monoclinic KSnPS4 (P21/c) by r2SCAN -> rms vibrational amplitude of K in the a direction at 298 K 0.219 Å, RMS atomic displacement (K, b axis, 298 K) 0.238 Å, rms displacement of K along c at 298 K 0.190 Å, rms vibrational amplitude of Sn in the a direction at 298 K 0.158 Å, RMS atomic displacement (Sn, b axis, 298 K) 0.143 Å, rms displacement of Sn along c at 298 K 0.161 Å
orthorhombic Sr2CaTe3 (Immm) by r²SCAN+rVV10 -> rms vibrational amplitude of Sr in the a direction at 298 K 0.107 Å, RMS atomic displacement (Sr, b axis, 298 K) 0.105 Å, rms displacement of Sr along c at 298 K 0.109 Å, rms vibrational amplitude of Ca in the a direction at 298 K 0.111 Å, RMS atomic displacement (Ca, b axis, 298 K) 0.123 Å, rms displacement of Ca along c at 298 K 0.111 Å
triclinic Li2NiW2O8 (P-1) by r²SCAN+U -> rms vibrational amplitude of W in the a direction at 298 K 0.058 Å, RMS atomic displacement (W, b axis, 298 K) 0.059 Å, rms displacement of W along c at 298 K 0.060 Å, rms vibrational amplitude of O in the a direction at 298 K 0.078 Å, RMS atomic displacement (O, b axis, 298 K) 0.079 Å, rms displacement of O along c at 298 K 0.080 Å
trigonal GdCrTeO6 (P-31c) by r²SCAN+U -> rms displacement of O along c at 298 K 0.081 Å, rms displacement of O perpendicular to c at 298 K 0.076 Å